DFT results

[SevenNet-0 (machine-learned potential)] ScAlO3 [Pmn21]: cell volume V = 167.4 Å³, number of formula units Z = 2, volume per atom = 16.74 Å³
[r2SCAN+rVV10] Ag4VO4 [I-4]: cell volume V (Z = 2) = 260.3 Å³
[DFT-r2SCAN] Tl2HfS3 [P21/m]: cell volume V = 311.4 Å³, number of atoms in the cell = 12
[DFT-r2SCAN] Ti2GeWN6 [Pna21]: cell volume V (40 atoms) = 434.4 Å³, volume per atom = 10.86 Å³
[DFT-HSE06] CoRu5Ni6Cu3 [P31m] (remark: doubtful): cell volume V (15 atoms) = 188.1 Å³, volume per atom = 12.54 Å³
[r2SCAN+D3(BJ)] HfMoS4 [P-6m2]: cell volume V = 118.9 Å³, number of atoms in the cell = 6, volume per atom = 19.81 Å³
[PET-OMAD-S+D3(BJ) (machine-learned potential)] Cs2AgVO4 [Cmc21]: cell volume V = 608.8 Å³, number of formula units Z = 4, volume per atom = 19.03 Å³
[DFT (LDA)] fcc Ca [Fm-3m]: cell volume V (4 atoms) = 151.9 Å³
[DFT-PBEsol] WV2TaC4 [R3m]: cell volume V (hexagonal axes) = 233.0 Å³, number of atoms in the cell = 24
[DFT-HSE06] Ag16BiAl15Se8S24 [P1]: cell volume V (Z = 1) = 1445 Å³, volume per atom = 22.58 Å³
[r2SCANh] Mg4TeSe3 [R-3m]: cell volume V (hexagonal axes, 24 atoms) = 523.2 Å³
[DFT-PBEsol] Ni2P [Fm-3m]: cell volume V (Z = 4) = 139.4 Å³
[SevenNet-0+D3(BJ) (machine-learned potential)] Ba2CdF6 [P-3m1]: cell volume V (Z = 1) = 147.2 Å³
[DFT-PBEsol] InGaAlAs3 [Imm2]: cell volume V (12 atoms) = 293.9 Å³, volume per atom = 24.49 Å³
[PBE+rVV10L] B2 NbRu [Pm-3m]: cell volume V (Z = 1) = 31.88 Å³
[PET-OMAD-S (machine-learned potential)] RuO2 [P42/mnm]: cell volume V (Z = 2) = 61.74 Å³
[r2SCAN+rVV10] BiMoO3 [P-1]: cell volume V (80 atoms) = 1198 Å³, volume per atom = 14.98 Å³
[DFT-r2SCAN] Y2Pt10Al3Ga [Amm2]: cell volume V = 507.2 Å³, number of formula units Z = 2, volume per atom = 15.85 Å³
[r2SCAN+SOC] Ag2Zn4AlSi [P-6m2]: cell volume V (8 atoms) = 132.0 Å³
[r2SCAN+rVV10] RbPaSe3 [Pnma]: cell volume V (Z = 4) = 638.0 Å³, volume per atom = 31.90 Å³
[DFT-r2SCAN] PtNi4Al5 [P4/m]: cell volume V = 122.7 Å³, number of atoms in the cell = 10
[DFT-r2SCAN] EuSeO3 [R3c]: cell volume V (hexagonal axes) = 489.6 Å³, number of atoms in the cell = 30
[DFT-r2SCAN] Ca2In [Pnma]: cell volume V (Z = 4) = 385.4 Å³, volume per atom = 32.12 Å³
[DFT-PBEsol] Hf2ZrGeO8 [P2/m]: cell volume V = 140.7 Å³, number of atoms in the cell = 12